Simulation summary

KLaTl₂I₆ (R3); PBEsol; cell volume V (hexagonal axes, 30 atoms): 1401 Å³
HfWO5 (Pmn21); r2SCAN; unit cell volume: 198.8 Å³; number of formula units Z: 2